Calculated properties

Formula & Space group & Method & Result \\
\hline
Cd1 Cu1 O4 V1 & Cmcm & the study of doping limits (r2SCAN, against HSE06's band edges) & n-type doping limit below the conduction band minimum 1.40 eV; E$_{pin}$(p-type) − E$_{VBM}$ -0.15 eV; min(n-type doping limit below CBM, p-type doping limit above VBM) -0.15 eV \\
CuAlTe2 & I-42d & the study of doping limits (r2SCAN+rVV10, against HSE06's band edges) & n-type doping limit below the conduction band minimum 1.44 eV; E$_{pin}$(p-type) − E$_{VBM}$ -0.33 eV \\
Ga1 N1 O2 Zn2 & Cmc2$_1$ & the study of doping limits (r2SCAN, against HSE06's band edges) & n-type doping limit below the conduction band minimum -0.73 eV; E$_{pin}$(p-type) − E$_{VBM}$ 2.26 eV \\
B9 Mg1 N1 & R-3m & the study of doping limits (r2SCAN, against HSE06's band edges) & n-type doping limit below the conduction band minimum 0.04 eV; E$_{pin}$(p-type) − E$_{VBM}$ -0.57 eV \\
Hg2 Te3 Zn1 & Cc & the study of doping limits (r2SCAN+rVV10, against HSE06's band edges) & n-type doping limit below the conduction band minimum -0.206 eV; E$_{pin}$(p-type) − E$_{VBM}$ -0.48 eV \\
B2 F2 O3 Sn1 & P31m & the study of doping limits (r2SCAN+rVV10, against HSE06's band edges) & n-type doping limit below the conduction band minimum 2.34 eV; E$_{pin}$(p-type) − E$_{VBM}$ 1.07 eV; min(n-type doping limit below CBM, p-type doping limit above VBM) 1.07 eV \\
B1 Ba1 F1 O3 Zn1 & P-6 & the study of doping limits (r2SCAN, against HSE06's band edges) & n-type doping limit below the conduction band minimum 1.45 eV; E$_{pin}$(p-type) − E$_{VBM}$ 1.86 eV \\